Compound & Symmetry & Theory & Result \\
\hline
Hf$_5$Al$_3$C & P6$_3$/mcm, no. 193 & DFT-r2SCAN & average Bader volume of Hf 16.3 Å^3; average Bader volume of Al 22.4 Å^3; average Bader volume of C 13.5 Å^3 \\
dehydrated K-natrolite (K$_2$Al$_2$Si$_3$O$_{10}$) & - & DFT-r2SCAN & average Bader volume of K 21.9 Å^3; average Bader volume of Al 3.5 Å^3; average Bader volume of Si 2.7 Å^3; average Bader volume of O 18.4 Å^3 \\
1T-PtS2 & P-3m1 & r²SCAN+rVV10 & average Bader volume of Pt 16.0 Å^3; average Bader volume of S 20.0 Å^3 \\
Ag2NiO2 & C2/m & DFT-r2SCAN & average Bader volume of Ag 16.1 Å^3; average Bader volume of Ni 7.4 Å^3; average Bader volume of O 10.1 Å^3 \\
ordered Mg$_{0.5}$Cd$_{0.5}$SnAs$_2$ & I-4, no. 82 & r²SCAN+rVV10 & average Bader volume of Mg 7.2 Å^3; average Bader volume of Cd 23.4 Å^3; average Bader volume of Sn 24.9 Å^3; average Bader volume of As 35.1 Å^3 \\
C$_5$H$_8$N$_2$O$_4$S & P2$_1$/c, no. 14 & r²SCAN+rVV10 & average Bader volume of C 10.0 Å^3; average Bader volume of H 4.3 Å^3; average Bader volume of O 16.5 Å^3; average Bader volume of N 15.0 Å^3; average Bader volume of S 3.6 Å^3 \\
C$_{12}$H$_4$CoS$_{12}$ & P-1, no. 2 & r²SCAN+rVV10 & average Bader volume of Co 11.1 Å^3; average Bader volume of C 10.4 Å^3; average Bader volume of H 5.9 Å^3; average Bader volume of S 22.7 Å^3 \\
Rh$_4$IrZn$_5$ & P4/mmm, no. 123 & DFT-r2SCAN & average Bader volume of Rh 16.1 Å^3; average Bader volume of Ir 17.8 Å^3; average Bader volume of Zn 10.2 Å^3 \\
RuSeS & P213 & DFT-r2SCAN & average Bader volume of Ru 14.5 Å^3; average Bader volume of Se 17.9 Å^3; average Bader volume of S 16.5 Å^3 \\
Ra$_2$LaTaO$_6$ & C2/m, no. 12 & DFT-r2SCAN & average Bader volume of Ra 26.8 Å^3; average Bader volume of La 17.6 Å^3; average Bader volume of Ta 9.0 Å^3; average Bader volume of O 14.6 Å^3 \\
Sr$_2$BiPoO$_6$ & P2$_1$/c, no. 14 & DFT-r2SCAN & average Bader volume of Sr 17.1 Å^3; average Bader volume of Bi 16.0 Å^3; average Bader volume of Po 14.7 Å^3; average Bader volume of O 15.3 Å^3 \\
lanthanum aluminum germanide (LaAlGe) & P6$_3$/mmc, no. 194 & DFT-r2SCAN & average Bader volume of La 24.4 Å^3; average Bader volume of Al 14.3 Å^3; average Bader volume of Ge 32.3 Å^3 \\